Zn₄FeAlO₇ (P2/m); r2SCAN+U; mean surface energy of the equilibrium shape: 0.46 J/m²; share of the equilibrium shape on its main form of face: 39 %; flatness of the equilibrium shape: 1.49; elongation of the equilibrium shape: 1.91; sphericity of the equilibrium shape: 0.80; formation energy of a 5 nm particle: -1.810 eV per atom